First-principles data

La2OTe2 (Ibam), electrons by r2SCAN+SOC (remark: The undoped crystal's own electrons and holes change the coefficient by 10 μV/K or more up to 10¹⁸ per cm³ at 600 K and up to 10¹⁹ at 900 K, and the second set's often at heavier doping and lower temperature too. Those values hang on the gap, and on giving electrons and holes the same relaxation time. r2SCAN usually makes a gap too narrow. HSE06 gives these bands a gap of 0.59 eV) -> thermopower at 600 K for a doping level of 1e+18 cm⁻³ -296 μV K⁻¹, thermopower at 600 K for a doping level of 1e+19 cm⁻³ -274 μV K⁻¹, thermopower at 600 K for a doping level of 1e+20 cm⁻³ -111 μV K⁻¹